Simulation summary

- thortveitite-type Sc2Si2O7, electrons as charge carriers: PBEsol on HSE06 bands 300 K drift mobility 15 cm²/(V s), weighted carrier mobility at room temperature 39 cm²/(V s), D(300 K) 0.39 cm²/s, τm(300 K) 16 fs, relative contribution of the acoustic branches to electrical resistivity (nearest 5%) 5, m*_cond(300 K) 1.9 m_e